Computed values

Crystal, Space group, Case, Method, Result
pyrochlore Y₂V₂O₇, -, P = 6 GPa, hybrid DFT (HSE06), net moment 0.2 μB/atom
orthorhombic ScHf₂Sb, No. 63, Mössbauer hyperfine parameters of 121Sb, DFT (r2SCAN), isomer shift against InSb (Sb) 2.09 mm/s; quadrupole coupling (Sb) 0.28 mm/s; field gradient Vzz (Sb) -0.65 ×10²¹ V/m²; field gradient's asymmetry (Sb) 0.00